First-principles data

Compound	Symmetry	Case	Functional	Remark	Zero-phonon line for electron capture in charge state +1 [eV]	Franck-Condon shift d_FC for capture of an electron by a center of charge +1 [eV]	Mean energy of the phonons coupled to electron capture by a center of charge +1 [meV]	Lower-bound Huang-Rhys factor for capture of an electron by the defect with charge +1	Classical barrier height E_b for radiationless electron capture at defect charge +1 [eV]	PL band maximum ħω_max for radiative capture of a CBM electron in charge state +1 [eV]
BaGe4O9	P321	O vacancy, site 6g at 0.25 0.51 0.33	r2SCAN with HSE06 band edges	further charges may be stable; The perfect crystal gains by a distortion that a defect or a carrier set off in another calculation, so it is probably unstable at 0 K, and these numbers are for the undistorted form	2.73	1.60	49	32.5	0.20	1.14